Crystal, Symmetry, Method, Result
NbMnAl2, P4/mmm, r2SCAN, field gradient Vzz (Nb) 3.17 ×10²¹ V/m²; field gradient's asymmetry (Nb) 0.00; quadrupole coupling size (Nb) 24.5 MHz; highest NQR line (Nb) 4.09 MHz; field gradient Vzz (Mn) 4.71 ×10²¹ V/m²; field gradient's asymmetry (Mn) 0.00
V5GaSn2, No. 140, r2SCAN, field gradient Vzz (Ga) 3.21 ×10²¹ V/m²; field gradient's asymmetry (Ga) 0.14; quadrupole coupling size (Ga) 13.3 MHz; highest NQR line (Ga) 6.66 MHz; field gradient Vzz (Sn) 10.6 ×10²¹ V/m²; field gradient's asymmetry (Sn) 0.23
Y3Ru2, No. 139, r2SCAN+rVV10, field gradient Vzz (Ru) 2.61 ×10²¹ V/m²; field gradient's asymmetry (Ru) 0.00; quadrupole coupling size (Ru) 29.0 MHz; highest NQR line (Ru) 8.70 MHz
KPbVCl6, No. 149, r2SCAN+U+rVV10, field gradient Vzz (V) 7.30 ×10²¹ V/m²; field gradient's asymmetry (V) 0.00; quadrupole coupling size (V) 9.18 MHz; highest NQR line (V) 1.97 MHz; field gradient Vzz (Cl) -7.70 ×10²¹ V/m²; field gradient's asymmetry (Cl) 0.98
Ti2RhSi2, No. 127, r2SCAN, field gradient Vzz (Ti) -2.95 ×10²¹ V/m²; field gradient's asymmetry (Ti) 0.45; quadrupole coupling size (Ti) 17.6 MHz; highest NQR line (Ti) 3.70 MHz; field gradient Vzz (Rh) -4.96 ×10²¹ V/m²; field gradient's asymmetry (Rh) 0.00
Rb3ClF2, No. 71, r2SCAN+rVV10, field gradient Vzz (Cl) 1.05 ×10²¹ V/m²; field gradient's asymmetry (Cl) 0.02; quadrupole coupling size (Cl) 2.07 MHz; highest NQR line (Cl) 1.03 MHz; field gradient Vzz (F) 0.43 ×10²¹ V/m²; field gradient's asymmetry (F) 0.70
K2YbCdAs2, No. 115, r2SCAN+rVV10, field gradient Vzz (As) -16.5 ×10²¹ V/m²; field gradient's asymmetry (As) 0.82; quadrupole coupling size (As) 124 MHz; highest NQR line (As) 68.6 MHz
Ag6AlSn, No. 123, r2SCAN, field gradient Vzz (Al) -0.13 ×10²¹ V/m²; field gradient's asymmetry (Al) 0.00; quadrupole coupling size (Al) 0.471 MHz; highest NQR line (Al) 0.141 MHz; field gradient Vzz (Sn) 1.90 ×10²¹ V/m²; field gradient's asymmetry (Sn) 0.00